Computed values

1. Al3 Co1 Ti2 [P63/mmc]: r2SCAN mean net atomic charge of Ti from Bader analysis 1.11 e, mean net atomic charge of Co from Bader analysis -3.27 e, mean net atomic charge of Al from Bader analysis 0.35 e
2. ordered Ba2.5Sr0.5Au2 [C2/m]: r2SCAN mean net atomic charge of Ba from Bader analysis 0.92 e, mean net atomic charge of Sr from Bader analysis 1.39 e, mean net atomic charge of Au from Bader analysis -1.50 e
3. Ba2NiPd [R3m]: r2SCAN+rVV10 mean net atomic charge of Ba from Bader analysis 0.80 e, mean net atomic charge of Ni from Bader analysis -0.54 e, mean net atomic charge of Pd from Bader analysis -1.05 e
4. Br6 Ga1 Na1 Zn2 [C2/c]: r2SCAN+rVV10 mean net atomic charge of Na from Bader analysis 0.88 e, mean net atomic charge of Zn from Bader analysis 1.04 e, mean net atomic charge of Ga from Bader analysis 0.68 e, mean net atomic charge of Br from Bader analysis -0.61 e
5. AgCo2GaF8 [C2/m]: r2SCAN+U mean net atomic charge of Ag from Bader analysis 0.80 e, mean net atomic charge of Co from Bader analysis 1.57 e, mean net atomic charge of Ga from Bader analysis 2.22 e, mean net atomic charge of F from Bader analysis -0.77 e
6. Ti2CuZn [Fm-3m]: r2SCAN mean net atomic charge of Ti from Bader analysis 1.18 e, mean net atomic charge of Cu from Bader analysis -1.25 e, mean net atomic charge of Zn from Bader analysis -1.12 e
7. ordered GeBr0.5Cl1.5 [C2/m]: r2SCAN+rVV10 mean net atomic charge of Ge from Bader analysis 1.13 e, mean net atomic charge of Br from Bader analysis -0.49 e, mean net atomic charge of Cl from Bader analysis -0.59 e
8. Fe4 Mo1 Rh1 [F-43m]: r2SCAN mean net atomic charge of Mo from Bader analysis 0.63 e, mean net atomic charge of Fe from Bader analysis 0.01 e, mean net atomic charge of Rh from Bader analysis -0.66 e
9. CaRh2Zn9 [I41/amd]: r2SCAN mean net atomic charge of Ca from Bader analysis 1.42 e, mean net atomic charge of Rh from Bader analysis -0.91 e, mean net atomic charge of Zn from Bader analysis 0.04 e
10. Ag3 Au1 Pd2 [P-3m1]: r2SCAN mean net atomic charge of Pd from Bader analysis -0.09 e, mean net atomic charge of Ag from Bader analysis 0.15 e, mean net atomic charge of Au from Bader analysis -0.28 e
11. Fe1 O5 Pa1 Rb1 [C2/c]: r2SCAN+U mean net atomic charge of Rb from Bader analysis 0.87 e, mean net atomic charge of Fe from Bader analysis 1.88 e, mean net atomic charge of Pa from Bader analysis 3.00 e, mean net atomic charge of O from Bader analysis -1.15 e
12. Sc2Pt4GaSi3 [P-4m2]: r2SCAN mean net atomic charge of Sc from Bader analysis 1.68 e, mean net atomic charge of Pt from Bader analysis -1.68 e, mean net atomic charge of Ga from Bader analysis 0.66 e, mean net atomic charge of Si from Bader analysis 0.90 e
13. ZrP2 [Pnma]: r2SCAN mean net atomic charge of Zr from Bader analysis 1.79 e, mean net atomic charge of P from Bader analysis -0.90 e
14. Ge2 Ni5 Sc1 [Immm]: r2SCAN mean net atomic charge of Sc from Bader analysis 1.63 e, mean net atomic charge of Ni from Bader analysis -0.24 e, mean net atomic charge of Ge from Bader analysis -0.21 e
15. La1 N3 Ta1 [C2/m]: r2SCAN mean net atomic charge of La from Bader analysis 1.94 e, mean net atomic charge of Ta from Bader analysis 2.51 e, mean net atomic charge of N from Bader analysis -1.48 e
16. Li4Pa3NpTe8 [R-3m]: r2SCAN+rVV10 mean net atomic charge of Li from Bader analysis 0.90 e, mean net atomic charge of Pa from Bader analysis 1.69 e, mean net atomic charge of Np from Bader analysis 1.60 e, mean net atomic charge of Te from Bader analysis -1.28 e
17. F6 Li1 Rb2 Rh1 [Fm-3m]: r2SCAN mean net atomic charge of Rb from Bader analysis 0.91 e, mean net atomic charge of Li from Bader analysis 0.93 e, mean net atomic charge of Rh from Bader analysis 1.64 e, mean net atomic charge of F from Bader analysis -0.73 e
18. Ag1 La12 Ni6 [Im-3]: r2SCAN mean net atomic charge of La from Bader analysis 0.86 e, mean net atomic charge of Ni from Bader analysis -1.35 e, mean net atomic charge of Ag from Bader analysis -1.69 e
19. Cl1 I1 Zn1 [Cmmm]: r2SCAN+rVV10 mean net atomic charge of Zn from Bader analysis 0.98 e, mean net atomic charge of I from Bader analysis -0.37 e, mean net atomic charge of Cl from Bader analysis -0.61 e
20. Al4 Ni1 Pt3 Sr2 [P-4m2]: r2SCAN mean net atomic charge of Sr from Bader analysis 1.40 e, mean net atomic charge of Ni from Bader analysis -1.10 e, mean net atomic charge of Pt from Bader analysis -2.86 e, mean net atomic charge of Al from Bader analysis 1.72 e
21. Ca8 In2 N4 Si1 [Ibam]: r2SCAN mean net atomic charge of Ca from Bader analysis 1.35 e, mean net atomic charge of In from Bader analysis -2.48 e, mean net atomic charge of Si from Bader analysis 3.09 e, mean net atomic charge of N from Bader analysis -2.23 e
22. Au1 Nb1 Rh1 Ti1 [P4mm]: r2SCAN mean net atomic charge of Ti from Bader analysis 1.34 e, mean net atomic charge of Nb from Bader analysis 0.99 e, mean net atomic charge of Rh from Bader analysis -1.26 e, mean net atomic charge of Au from Bader analysis -1.07 e
23. Ba5 Sn3 [I4/mcm]: r2SCAN mean net atomic charge of Ba from Bader analysis 1.13 e, mean net atomic charge of Sn from Bader analysis -1.89 e
24. Bi1 Li1 O3 [Pccn]: r2SCAN mean net atomic charge of Li from Bader analysis 0.90 e, mean net atomic charge of Bi from Bader analysis 2.62 e, mean net atomic charge of O from Bader analysis -1.17 e